Formula  Symmetry  Method  Remark  Total magnetic moment [μB per formula unit]
RbY3Hf2O9  P2_1/m  GGA-PBEsol  -  0.00
Li2HgSiO4  I-42m  r²SCAN  -  0.00
NaSiVO5  C2/c  PBE+U  -  0.00
RhNi3  Pm-3m  GGA-PBEsol  -  2.45
BaPo2  P4_2/mnm  r²SCAN  -  0.00
Ca3Co2O6  R-3c  r²SCAN  -  0.00
Hg2Ge2As3P  C2  r2SCAN+rVV10  -  0.00
Rh6CuIn5  C2/m  GGA-PBEsol  -  0.00
KBiTiS4  Pmma  r2SCAN+rVV10  -  0.00
cubic Laves phase NaAu2  -  GGA-PBE  -  0.00
K2Nb5O9  P4/mmm  r²SCAN  -  0.00
AuGe2O3(BO3)  P31m  r²SCAN  -  0.00
Cu2PtF6  C2/c  r2SCAN+U+rVV10  -  1.67
V2TiWS8  Pmm2  r2SCAN+D3(BJ)  another spin order may be lower  1.72
FePtPdNi  Pmmm  GGA-PBE  -  4.69
Co2V2O7  C2/m  r2SCAN+rVV10  other calculations of this phase find no net moment  6.00
Cs2KNiO3  P21/m  r²SCAN  -  0.00
FeNbS2Se2  P-6m2  LDA (VWN)  another spin order may be lower  1.54
wurtz-kesterite Cu2ZnSnS4  -  r²SCAN  -  0.00
γ-CuI  F-43m  HSE06+D3  -  0.00
ScV4C4  I4/m  r²SCAN  -  0.00
LaMn4P4  I4/m  GGA-PBE  -  0.00
FeO(SO4)  C2/c  r²SCAN  -  0.00
CuCo4InTe8  F-43m  r²SCAN  -  0.00
Sc3Al8Ge  Pmmm  r²SCAN  -  0.00
MnFeO2(OH)  Cmc2_1  r2SCAN+U+rVV10  -  0.00
BaCaSnS4  I-4  vdW-DF-cx  -  0.00
B2 FeCo  Pm-3m  r²SCAN  -  4.8
Cu4(SO4)Se  P2_13  r2SCAN+rVV10  -  0.00
Cu5Si  P-62m  r2SCAN+rVV10  -  0.00
Sc2Be3C3  P6_3/mmc  GGA-PBE  -  0.00
CsLiCuF4  P4/mmm  r²SCAN  another spin order may be lower  1.00